Simulation summary

At the r2SCAN+rVV10 level, the 237Np Mössbauer parameters of K2LiNp2S6 (C2/m) shows a Np isomer shift relative to NpAl2 of -13 mm/s. At the DFT (r2SCAN) level, the 237Np Mössbauer parameters of TlNpO2(CO3) (P63/mmc) shows a Np isomer shift relative to NpAl2 of -17 mm/s. At the r2SCAN+rVV10 level, the 237Np Mössbauer spectrum of Rb2PbNpS4 (P2/m) shows a Np isomer shift relative to NpAl2 of -2 mm/s. At the DFT (r2SCAN) level, the 237Np Mössbauer spectrum of Np2Ti2O5S2 (I4/mmm) shows a Np isomer shift relative to NpAl2 of 22 mm/s.